Crystal; Space group; Theory; Remark; Result
FeCoO3; R-3, #148; PBE; -; net moment 0.00 μB/formula unit
W12TaSc7O48; P1, #1; HSEsol; the magnetic order is undecided; magnetic moment 2.00 μB/formula unit
Ru7Sr4Sb8; Pmma, #51; r²SCAN; -; magnetic moment 0.00 μB per formula unit
K2NiF4-type dibarium stannate; -; r²SCAN; -; magnetic moment per formula unit 0.00 μB